DFT results

Compound	Symmetry	Case	Theory	Remark	Formation energy with Fermi level at valence band top (charge +2) [eV]	Formation energy with Fermi level at valence band top (charge +1) [eV]	Formation energy with Fermi level at valence band top (charge 0) [eV]
CuGaOS	P2<sub>1</sub>/c	point defect Ga<sub>Cu</sub>, in the growth regime where the defect forms most readily	r²SCAN with HSE06 band edges	further charges may be stable	1.23	2.07	2.22